First-principles data

Q: What does r²SCAN give for Nb3Ta2Ti (P4/mmm, no. 123) (uniaxial [110] strain of +3%, laterally clamped)?
A: The lowest ω_opt(Γ) (< 0 if imaginary) is 46.11 1/cm.

Task: estimate the SG4 result for Al6CaPd (P4/mmm, no. 123) ((001) biaxial strain, ε = -1.6%).
Answer: lowest ω_opt(Γ) (< 0 if imaginary) 106.9 1/cm

Task: estimate the GAM result for NiAs-type AuSn (-0.5% uniaxial deformation along [0001]).
Answer: lowest ω_opt(Γ) (< 0 if imaginary) 49.05 1/cm

Task: estimate the r²SCAN result for LaO6Ra2Sb (R-3, no. 148) (-1.5% uniaxial deformation along [11-20]) (remark: doubtful).
Answer: lowest ω_opt(Γ) (< 0 if imaginary) 23.84 1/cm, ⟨ε∞⟩ 4.064 and zero-frequency electronic refractive index (directional average) 2.016

Task: estimate the PET-OMat-S (machine-learned potential) result for BCu2GaSe4 (Ama2, no. 40).
Answer: lowest ω_opt(Γ) (< 0 if imaginary) 48.06 1/cm

Task: estimate the r²SCAN result for α-tin monosulfide (Pnma, no. 62) (-1.5% uniaxial deformation along [010]).
Answer: lowest ω_opt(Γ) (< 0 if imaginary) 37.64 1/cm

Task: estimate the r2SCAN+D3(BJ) result for BiIn2S2Sb (Cm, no. 8) (-3% uniaxial deformation along [010]).
Answer: lowest ω_opt(Γ) (< 0 if imaginary) 42.73 1/cm

Q: What does r2SCAN+rVV10 give for SnAs2Se4 (R-3m)?
A: The lowest ω_opt(Γ) (< 0 if imaginary) is -52.88 1/cm.

Q: What does r²SCAN give for IrNb2Pt5 (I4/mmm, no. 139) (-2% uniaxial deformation along [100])?
A: The lowest ω_opt(Γ) (< 0 if imaginary) is 60.77 1/cm.

Task: estimate the PET-OMAD-S (machine-learned potential) result for CuAl4Sb4Te (Cm).
Answer: lowest ω_opt(Γ) (< 0 if imaginary) 26.50 1/cm

Task: estimate the GGA-PBEsol result for Ca2NPSr (P4/mmm, no. 123).
Answer: lowest ω_opt(Γ) (< 0 if imaginary) -67.38 1/cm

Task: estimate the Stillinger-Weber (force field) result for CdHgSe6Zn4 (P3m1, no. 156).
Answer: lowest ω_opt(Γ) (< 0 if imaginary) 29.86 1/cm

Task: estimate the r2SCAN+D3(BJ) result for BrClV (P3m1, no. 156) (remark: not the ground state).
Answer: lowest ω_opt(Γ) (< 0 if imaginary) 156.5 1/cm

Q: What does HSE give for COTi2 (R3m, no. 160)?
A: The lowest ω_opt(Γ) (< 0 if imaginary) is 234.2 1/cm.

Q: What does HSE give for Ca2SSe2Sr (Immm, no. 71) ((001) biaxial strain, ε = -2.4%)?
A: The lowest ω_opt(Γ) (< 0 if imaginary) is 111.0 1/cm.

Task: estimate the GAM result for HgSTe3Zn3 (P3m1, no. 156) ((10-10) biaxial strain, ε = +0.8%).
Answer: lowest ω_opt(Γ) (< 0 if imaginary) 23.95 1/cm

Task: estimate the GGA-PBEsol result for AlBi2O6Sc (R3, no. 146) ((0001) biaxial strain, ε = -0.75%).
Answer: lowest ω_opt(Γ) (< 0 if imaginary) 81.28 1/cm, ⟨ε∞⟩ 6.258, zero-frequency electronic refractive index (directional average) 2.502 and linear birefringence (e-ray index minus o-ray index) -0.070

Task: estimate the GGA-PBEsol result for O6Os2Sr (P-31m, no. 162).
Answer: lowest ω_opt(Γ) (< 0 if imaginary) 103.3 1/cm

Task: estimate the r²SCAN result for Cl2F2KTi (P4/mmm, no. 123).
Answer: lowest ω_opt(Γ) (< 0 if imaginary) 84.67 1/cm

Q: What does MACE-MPA-0 (machine-learned potential) give for LiTiPtIn (F-43m)?
A: The lowest ω_opt(Γ) (< 0 if imaginary) is 156.7 1/cm.

Q: What does HSE give for RhV4 (I4/m, no. 87)?
A: The lowest ω_opt(Γ) (< 0 if imaginary) is 171.7 1/cm.

Task: estimate the PET-MAD-S 1.6 (machine-learned potential) result for Sn3Ge5 (P-4m2).
Answer: lowest ω_opt(Γ) (< 0 if imaginary) 48.94 1/cm

Task: estimate the r2SCAN+D3(BJ) result for Mo2S5SeTi (P3m1, no. 156).
Answer: lowest ω_opt(Γ) (< 0 if imaginary) 25.43 1/cm

Q: What does MEAM (force field) give for Ni2Pt7 (P-31m, no. 162) ((11-20) biaxial strain, ε = +2.4%)?
A: The lowest ω_opt(Γ) (< 0 if imaginary) is 66.16 1/cm.

Q: What does LDA give for Cu2P2Zr (P-3m1, no. 164) (+4.5% uniaxial deformation along [0001])?
A: The lowest ω_opt(Γ) (< 0 if imaginary) is 112.8 1/cm.

Q: What does PET-MAD-S 1.6 (machine-learned potential) give for HfSbV (I4/mmm, no. 139)?
A: The lowest ω_opt(Γ) (< 0 if imaginary) is 57.20 1/cm.

Q: What does LDA give for 1T-zirconium ditelluride (+3% uniaxial deformation along [11-20])?
A: The lowest ω_opt(Γ) (< 0 if imaginary) is 103.6 1/cm.

Task: estimate the r²SCAN result for W2GaC (R3m) (+2.4% biaxial strain in the (0001) plane).
Answer: lowest ω_opt(Γ) (< 0 if imaginary) 113.7 1/cm

Task: estimate the GGA-PBEsol result for LiNb3O8 (Cm) (at 8 GPa).
Answer: lowest ω_opt(Γ) (< 0 if imaginary) 73.13 1/cm, ⟨ε∞⟩ 4.972 and zero-frequency electronic refractive index (directional average) 2.230

Q: What does HSE give for Mo2Si8WZr (P4/mmm, no. 123)?
A: The lowest ω_opt(Γ) (< 0 if imaginary) is 104.1 1/cm.

Q: What does HSE give for GaNiSrZn (R3m, no. 160)?
A: The lowest ω_opt(Γ) (< 0 if imaginary) is 70.23 1/cm.

Task: estimate the GGA-PBEsol result for Cu2SnS3 (Imm2) (at 12 GPa).
Answer: lowest ω_opt(Γ) (< 0 if imaginary) 40.87 1/cm